DFT results

PBEsol predicts that CoPt₂RuSi₄ (Pm, monoclinic) has a net moment of 0.10 μB/formula unit.

r²SCAN+rVV10 gives Ca2HgSb (Amm2) a net moment of 0.00 μB/formula unit.